MgFe2Rh3 [P4/mmm] | r²SCAN | energy above hull: 0.0 meV/atom | cohesive energy: 4.93 eV/atom | states at Fermi level: 0.13 per eV per atom | unenhanced Sommerfeld coefficient: 1.80 mJ/(mol K²) | density: 8.86 g/cm³
Ta$_{3}$Rh$_{5}$ [Cmmm, no. 65] | r²SCAN | energy above hull: 39 meV/atom | cohesive energy: 6.95 eV/atom | states at Fermi level: 0.68 per eV per atom | unenhanced Sommerfeld coefficient: 12.88 mJ/(mol K²) | density: 14.44 g/cm³ | formation energy with spin-orbit coupling: -0.572 eV/atom
CuPdTeO$_{6}$ [C2/c, no. 15] | r²SCAN | vibrational entropy (50 K): 9.0 J/(mol K) | vibrational entropy (100 K): 36.0 J/(mol K) | vibrational entropy (200 K): 98.1 J/(mol K) | vibrational entropy (298 K): 155.7 J/(mol K) | vibrational entropy (600 K): 287.1 J/(mol K) | vibrational entropy (1000 K): 395.1 J/(mol K)
RuWO$_{4}$ [Cmmm, no. 65], 1 + 1 superlattice | PBEsol+DMFT | electronic heat capacity coefficient γ: 9.774 mJ/(mol K²)
BaSr8Ca3 [P-31m] | r²SCAN | energy above hull: 21 meV/atom | cohesive energy: 1.88 eV/atom | states at Fermi level: 0.93 per eV per atom | unenhanced Sommerfeld coefficient: 26.4 mJ/(mol K²) | density: 2.45 g/cm³
VPuCeN4 [P-1, no. 2] | r²SCAN | energy above hull: 16 meV/atom | cohesive energy: 5.89 eV/atom | states at Fermi level: 0.33 per eV per atom | unenhanced Sommerfeld coefficient: 5.53 mJ/(mol K²) | density: 9.24 g/cm³ | formation energy with spin-orbit coupling: -1.464 eV/atom
cuprous selenide (Cu$_{2}$Se) [P4$_{3}$2$_{1}$2, no. 96] | r²SCAN, harmonic | ratio of the lowest phonon gap's upper edge to its lower (1 if there is no gap) by r2SCAN: 1.07 | zero-point energy by r2SCAN: 24.8 meV per atom | vibrational entropy at 298 K by r2SCAN: 118.2 J/(mol K); vs experiment: Cu2Se (tetragonal): standard entropy = 129.7 J/(mol K) (298 K)
AgCuCdSiSe$_{4}$ [I$\bar{4}$, no. 82] | r²SCAN | vibrational entropy (50 K): 57.6 J/(mol K) | vibrational entropy (100 K): 132.0 J/(mol K) | vibrational entropy (200 K): 240.8 J/(mol K) | vibrational entropy (298 K): 313.6 J/(mol K) | vibrational entropy (600 K): 448.0 J/(mol K) | vibrational entropy (1000 K): 548.8 J/(mol K)
Ba$_{2}$RhAgN [P4/mmm, no. 123] | r²SCAN+rVV10 | energy above hull: 0.0 meV/atom | cohesive energy: 4.17 eV/atom | states at Fermi level: 0.39 per eV per atom | unenhanced Sommerfeld coefficient: 4.65 mJ/(mol K²) | density: 6.68 g/cm³
V$_{3}$PdN [Pm$\bar{3}$m, no. 221] | PET-OMAD-S (machine-learned potential) | lowest optical phonon at the zone centre (negative if imaginary): 169.4 cm⁻¹ | mean linear thermal expansion coefficient at 300 K: 7.671 10⁻⁶/K | mean Grüneisen parameter at 300 K: 1.833 | heat capacity at constant pressure at 300 K: 104.40 J/(mol K) | entropy at 298.15 K: 126.20 J/(mol K)
Sr$_{4}$PbI$_{4}$ [C2/m, no. 12] | r²SCAN+rVV10 | isochoric heat capacity (50 K): 146.7 J/(mol K) | isochoric heat capacity (100 K): 198.9 J/(mol K) | isochoric heat capacity (200 K): 217.8 J/(mol K) | isochoric heat capacity (298 K): 221.4 J/(mol K) | isochoric heat capacity (600 K): 224.1 J/(mol K) | isochoric heat capacity (1000 K): 224.1 J/(mol K)
Y$_{3}$Rh$_{2}$Au [P4/mmm, no. 123] | r²SCAN | energy above hull: 18 meV/atom | cohesive energy: 5.33 eV/atom | states at Fermi level: 0.56 per eV per atom | unenhanced Sommerfeld coefficient: 7.86 mJ/(mol K²) | density: 8.82 g/cm³ | formation energy with spin-orbit coupling: -0.889 eV/atom
TiTaMnNi [F$\bar{4}$3m, no. 216] | PBEsol+DMFT | electronic heat capacity coefficient γ: 13.032 mJ/(mol K²)
SrY3Ru [P63/mmc] | r²SCAN | energy above hull: 42 meV/atom | cohesive energy: 4.28 eV/atom | states at Fermi level: 0.63 per eV per atom | unenhanced Sommerfeld coefficient: 7.40 mJ/(mol K²) | density: 4.61 g/cm³
glassy Ge–Sb–Se (29 at.% Ge, 20 at.% Sb and 51 at.% Se) | r²SCAN+rVV10 (remark: a learned potential made the glass) | vibrational entropy at 300 K: 5.04 k_B per atom | zero-point energy: 25.1 meV/atom
V$_{3}$Mo [C2/m, no. 12] | PBEsol+DMFT | electronic heat capacity coefficient γ: 15.500 mJ/(mol K²)
Hf$_{2}$Co$_{3}$Ni$_{4}$ [C2/m, no. 12], -2.4% biaxial strain in the (010) plane | PBEsol+DMFT | electronic heat capacity coefficient γ: 49.374 mJ/(mol K²)
CuMnTeO6 [P42nm] | r²SCAN+U | vibrational entropy (50 K): 5.4 J/(mol K) | vibrational entropy (100 K): 27.9 J/(mol K) | vibrational entropy (200 K): 90.9 J/(mol K) | vibrational entropy (298 K): 150.3 J/(mol K) | vibrational entropy (600 K): 283.5 J/(mol K) | vibrational entropy (1000 K): 392.4 J/(mol K)
double perovskite strontium nickel tungstate (Sr2NiWO6) [I4/m, no. 87] | harmonic phonons (r²SCAN+U, with PBEsol+U's Born charges) | ratio of the lowest phonon gap's upper edge to its lower (1 if there is no gap) by r2SCAN+U: 1.21 | zero-point energy by r2SCAN+U: 60.0 meV per atom | vibrational entropy at 298 K by r2SCAN+U: 228 J/(mol K) | harmonic heat capacity at 298 K by r2SCAN+U: 198 J/(mol K)
LiGaV4O8 [I-4] | r²SCAN+U | isochoric heat capacity (50 K): 17 J/(mol K) | isochoric heat capacity (100 K): 73 J/(mol K) | isochoric heat capacity (200 K): 188 J/(mol K) | isochoric heat capacity (298 K): 255 J/(mol K) | isochoric heat capacity (600 K): 321 J/(mol K) | isochoric heat capacity (1000 K): 339 J/(mol K)
KCeAuTe3 [P21/m] | r²SCAN+rVV10 | cohesive energy: 3.83 eV/atom | states at Fermi level: 0.55 per eV per atom | unenhanced Sommerfeld coefficient: 7.74 mJ/(mol K²) | density: 6.23 g/cm³ | formation energy with spin-orbit coupling: -1.067 eV/atom
ScRh$_{2}$Si$_{3}$ [I4/mmm, no. 139] | r²SCAN | energy above hull: 75 meV/atom | cohesive energy: 5.66 eV/atom | states at Fermi level: 0.38 per eV per atom | unenhanced Sommerfeld coefficient: 5.34 mJ/(mol K²) | density: 5.83 g/cm³
Ca$_{2}$Ni$_{2}$Ge$_{3}$ [Cmcm, no. 63] | r²SCAN | energy above hull: 100 meV/atom | cohesive energy: 4.10 eV/atom | states at Fermi level: 0.44 per eV per atom | unenhanced Sommerfeld coefficient: 7.28 mJ/(mol K²) | density: 5.51 g/cm³
YScSi$_{2}$ [Amm2, no. 38] | r²SCAN | energy above hull: 32 meV/atom | cohesive energy: 5.22 eV/atom | states at Fermi level: 0.50 per eV per atom | unenhanced Sommerfeld coefficient: 4.76 mJ/(mol K²) | density: 3.95 g/cm³